Calculated properties

PBEsol+DMFT predicts that Ta<sub>6</sub>NiPt (No. 200) has a Sommerfeld coefficient γ of 15.368 mJ/(mol K²).